Computed values

r²SCAN predicts that hexagonal Ti2P (P-62m, #189) has a unit cell volume (9 atoms) of 132.2 Å³.
r2SCAN+rVV10 predicts that tetragonal Hg3BeTe4 (I-42m, #121) has a conventional cell volume (Z = 2) of 497.4 Å³.
r²SCAN gives TiCrNiAl (F-43m) a cell volume of 223.9 Å³, a number of formula units Z of 4 and a volume per atom of 14.00 Å³.
GGA-PBEsol predicts that Ti2CS MAX phase has a unit cell volume (8 atoms) of 96.69 Å³.
WC gives hexagonal CoFe (P-6m2, #187) (remark: doubtful: a missing or small moment may come from starting with too little spin, or none) a unit-cell volume of 19.85 Å³, a number of atoms in the cell of 2 and a volume per atom of 9.926 Å³.
r²SCAN predicts that Y2Pt2O7 (Fd-3m) has a volume of the unit cell of 1057 Å³ and a number of formula units Z of 8.
r²SCAN predicts that tetragonal Li2CuAlSi2 (P-4m2, #115) has a conventional cell volume (6 atoms) of 95.94 Å³ and a volume per atom of 15.99 Å³.
r2SCAN+U predicts that monoclinic CuScTi4O10 (C2/m, #12) has a unit cell volume of 793.6 Å³ and a number of atoms in the cell of 64.
PET-OMat-S (machine-learned potential) predicts that hexagonal PdWP2 (P6_3/mmc, #194) has a volume of the conventional unit cell of 123.1 Å³ and a number of atoms in the cell of 8.
GGA-PBEsol gives trigonal Mg2SSe (P3m1, #156) a volume of the unit cell of 97.05 Å³ and a number of formula units Z of 1.
r2SCAN+rVV10 gives rhombohedral Bi3InSe6 (R3m, #160) a volume of the unit cell (hexagonal axes) of 843.6 Å³ and a number of formula units Z of 3.
PET-OMAD-S+D3(BJ) (machine-learned potential) predicts that chalcopyrite BeSiN2 (I-42d) has a cell volume V (16 atoms) of 131.0 Å³.
r²SCAN gives monoclinic Ag3Zn7Ga2 (P2/m, #10) a unit cell volume of 192.4 Å³, a number of formula units Z of 1 and a volume per atom of 16.03 Å³.
r²SCAN gives AlN (F-43m) a conventional cell volume (8 atoms) of 83.45 Å³.
GGA-PBEsol gives rhombohedral Li2MgHgF6 (R3, #146) a volume of the conventional unit cell (hexagonal axes) of 336.6 Å³, a number of formula units Z of 3 and a volume per atom of 11.22 Å³.
PET-OMat-S (machine-learned potential) predicts that tetragonal MnFe2Pt2Pd5 (P4mm, #99) has a unit cell volume of 145.7 Å³ and a number of atoms in the cell of 10.
GGA-PBEsol predicts that TiNiSi2 (Pmmn) has a unit cell volume (Z = 2) of 104.1 Å³.
GFN1-xTB (tight binding) gives Ge2Si2C (Imm2) a cell volume V (20 atoms) of 368.3 Å³.
PET-OMat-S (machine-learned potential) gives In4BPAs4 (Imm2) a cell volume (Z = 2) of 506.6 Å³.
r2SCAN+rVV10 gives monoclinic Hf2Se3S3 (Pm, #6) a cell volume V of 174.2 Å³ and a number of formula units Z of 1.
MS2 gives rock-salt RbI (Fm-3m) a cell volume (8 atoms) of 408.6 Å³ and a volume per atom of 51.08 Å³.
OFR2 predicts that tetragonal ZrPtCu2 (P4/mmm, #123) has a unit-cell volume (4 atoms) of 60.31 Å³ and a volume per atom of 15.08 Å³.
r2SCAN+U predicts that CaMnP2O7 (P21/c) has a volume of the conventional unit cell (44 atoms) of 535.9 Å³.
r²SCAN gives monoclinic CuWO3F2 (P2_1/m, #11) a conventional cell volume (Z = 2) of 177.7 Å³.